{"formula": "RhZrTe4", "sg": "P2/m", "xc": "r2SCAN+rVV10", "volume of the unit cell [Å³]": 334.2, "number of atoms in the cell": 12}
{"formula": "orthorhombic Ge1 Hf1 Si1 W1", "sg": "Pmmm", "xc": "DFT (PBE)", "volume of the unit cell [Å³]": 66.36, "number of atoms in the cell": 4}
{"formula": "hexagonal LuMnO₃ (lutetium manganite)", "sg": "P6₃cm", "xc": "r2SCAN+U, at 300 K with vibrations", "volume of the unit cell [Å³]": 362.4, "number of formula units Z": 6}
{"formula": "orthorhombic HfSiO₄ (hafnium(IV) silicate)", "sg": "Cmmm", "xc": "SCAN", "volume of the unit cell (Z = 2) [Å³]": 120.0}
{"formula": "tetragonal Sb1 Y1 Zr1", "sg": "P4/nmm", "xc": "GAM", "volume of the unit cell [Å³]": 152.7, "number of atoms in the cell": 6, "volume per atom [Å³]": 25.45}
{"formula": "rhombohedral Pb2 S1 Se1", "sg": "R-3m", "xc": "DFT (PBE)", "volume of the unit cell (hexagonal axes) [Å³]": 348.8, "number of formula units Z": 3}
{"formula": "orthorhombic ordered Ba₀.₅Sr₀.₅TiO₃", "sg": "Amm2", "xc": "rigid-ion Morse (force field)", "remark": "doubtful", "volume of the unit cell (20 atoms) [Å³]": 249.0}
{"formula": "tetragonal Hf2 Rh3 Y1", "sg": "P4/mmm", "xc": "DFT (PBEsol)", "volume of the unit cell [Å³]": 107.2, "number of formula units Z": 1}
{"formula": "AlB2-type lutetium diboride", "xc": "HSE06 hybrid DFT", "volume of the unit cell (3 atoms) [Å³]": 33.61}
{"formula": "tetragonal As3 Cu1 K1 Mn3", "sg": "P4mm", "xc": "r2SCAN meta-GGA", "volume of the unit cell [Å³]": 337.1, "number of atoms in the cell": 16}
{"formula": "orthorhombic As1 Mg2 N3", "sg": "Cmc2₁", "xc": "r2SCAN meta-GGA", "volume of the unit cell [Å³]": 287.3, "number of formula units Z": 4}
{"formula": "monoclinic Li2 Na2 O4 Sn1", "sg": "C2/m", "xc": "SevenNet-l3i5+D3(BJ) (machine-learned potential)", "volume of the unit cell [Å³]": 212.6, "number of formula units Z": 2}
{"formula": "CuFePtCr2Te4", "sg": "P3m1", "xc": "r2SCAN meta-GGA", "volume of the unit cell (Z = 1) [Å³]": 217.8}
{"formula": "trigonal Ga8 O16 Sn3", "sg": "P-3m1", "xc": "r2SCAN meta-GGA", "volume of the unit cell (Z = 1) [Å³]": 365.6, "volume per atom [Å³]": 13.54}
{"formula": "hexagonal ordered InGa₀.₅Al₀.₅O₃", "sg": "P-6m2", "xc": "MACE-MPA-0 (machine-learned potential)", "volume of the unit cell (10 atoms) [Å³]": 116.3}
{"formula": "orthorhombic Ir1 Y3", "sg": "Cmcm", "xc": "r2SCAN meta-GGA", "volume of the unit cell (Z = 4) [Å³]": 435.1}
{"formula": "orthorhombic As3 B2 In2 N1", "sg": "Amm2", "xc": "DFT (PBEsol)", "volume of the unit cell (16 atoms) [Å³]": 280.7}
{"formula": "monoclinic F8 H2 Na2 Pd1", "sg": "C2/m", "xc": "r2SCAN meta-GGA", "volume of the unit cell (Z = 2) [Å³]": 292.2}
{"formula": "hexagonal Li1 P1 Pt3", "sg": "P-62m", "xc": "r2SCAN meta-GGA", "volume of the unit cell [Å³]": 233.1, "number of atoms in the cell": 15, "volume per atom [Å³]": 15.54}
{"formula": "rhombohedral C5 Hf1 Ti3 W1", "sg": "R3m", "xc": "DFT (PBEsol)", "volume of the unit cell (hexagonal axes) [Å³]": 312.6, "number of atoms in the cell": 30, "volume per atom [Å³]": 10.42}
{"formula": "rhombohedral Ga2 La1 O6 Y1", "sg": "R32", "xc": "DFT (PBEsol)", "volume of the unit cell (hexagonal axes, 30 atoms) [Å³]": 340.2, "volume per atom [Å³]": 11.34}
{"formula": "hexagonal As4 La1 Rh6", "sg": "P-6m2", "xc": "r2SCAN meta-GGA", "volume of the unit cell [Å³]": 175.1, "number of atoms in the cell": 11}
{"formula": "monoclinic AgVO₃ (silver vanadium trioxide)", "sg": "C2/c", "xc": "PET-OMAD-S (machine-learned potential)", "volume of the unit cell (Z = 8) [Å³]": 572.6}
{"formula": "rhombohedral Cu1 F6 In1 Li2", "sg": "R3", "xc": "r2SCAN meta-GGA", "volume of the unit cell (hexagonal axes, 30 atoms) [Å³]": 332.9}
{"formula": "InGa2N2As", "sg": "Imm2", "xc": "r2SCAN meta-GGA", "volume of the unit cell [Å³]": 191.5, "number of formula units Z": 2}
{"formula": "triclinic Fe4 Ni1 O12 Ti3", "sg": "P-1", "xc": "r2SCAN+U", "volume of the unit cell (40 atoms) [Å³]": 416.8}
{"formula": "CaRhIn2", "sg": "Cmcm", "xc": "r2SCAN meta-GGA", "volume of the unit cell [Å³]": 355.4, "number of atoms in the cell": 16, "volume per atom [Å³]": 22.21}
{"formula": "M-fergusonite dysprosium orthotantalate", "xc": "r2SCAN meta-GGA", "volume of the unit cell (Z = 4) [Å³]": 293.0, "volume per atom [Å³]": 12.21}
{"formula": "Heusler Ni₂MnSn", "sg": "Fm-3m", "xc": "WC", "volume of the unit cell (16 atoms) [Å³]": 212.7, "volume per atom [Å³]": 13.29}
{"formula": "trigonal Ba3 F14 Sr1 Zn3", "sg": "P31m", "xc": "SevenNet-l3i5 (machine-learned potential)", "volume of the unit cell [Å³]": 329.6, "number of atoms in the cell": 21}
{"formula": "Ca2LaYGa4Si2Ge2", "sg": "C2/m", "xc": "DFT (PBEsol)", "volume of the unit cell (24 atoms) [Å³]": 512.8}
{"formula": "tetragonal Ba4 Bi1 Pr1 Se4", "sg": "I4/mmm", "xc": "DFT (PBE)", "volume of the unit cell [Å³]": 729.8, "number of formula units Z": 2}